ThRh$_4$Si$_6$ [P-6m2] | linear response in PBEsol | electron-phonon coupling λ 0.69
ScAlN$_2$ [R3m] | GGA-PBE (remark: doubtful: it includes the strain energy of another functional's geometry) | formation energy -1.41 eV/atom
Tl$_5$O$_4$F$_2$ [C2/m] | r2SCAN+rVV10 | density 9.09 g/cm³ | cohesive energy 3.33 eV/atom | states at Fermi level 0.145 per eV per atom
KYS$_2$ [R-3m], at 4 GPa | GGA-PBEsol | change in volume -6.947 %
rock-salt NbC [Fm-3m] | GGA-PBE | density of states within about 0.2 eV of the Fermi level 0.371 states/eV per atom | mean Fermi velocity 8.025 10⁵ m/s
Hf$_2$CO [P-3m1], in the unit cell of Hf$_2$CN | GGA-PBEsol | resistivity from phonons at 300 K (in the basal plane) 55.81 μΩ cm | resistivity from phonons at 300 K (along c) 25.01 μΩ cm | electron-phonon coupling constant λ 0.490 | electrons' mean free path at 300 K 6.201 nm
KPt$_2$Zn$_3$ [P6/mmm] | r²SCAN | density 9.10 g/cm³ | cohesive energy 3.19 eV/atom | states at Fermi level 0.33 per eV per atom
CaYSe$_2$ [P4/mmm] | r²SCAN | width of the clear window above the lowest plasmon 1.55 eV | width of the hyperbolic range of photon energy 0.00 eV | chroma C* 39 | lightness L* 33 | redness a* 39 | yellowness b* -1